First-principles data

S2SnSr (No. 8)
functional: DFT (PBEsol)
volume of the conventional unit cell: 205.1 Å³
number of atoms in the cell: 8

GaPd6 (No. 148)
functional: DFT (PBEsol)
volume of the conventional unit cell (hexagonal axes): 306.2 Å³
number of atoms in the cell: 21

Ca2Mg3Zn3Ge3 (P-62m)
functional: DFT (r2SCAN)
volume of the conventional unit cell (11 atoms): 225.1 Å³

Cs2GaH6Na (No. 225)
functional: DFT (PBEsol)
volume of the conventional unit cell (Z = 4): 605.2 Å³